First-principles data

r²SCAN predicts that Tl2HgPdF6 [Fm-3m, #225] has a splitting between the top valence band and the next same-spin band of 0.74 eV.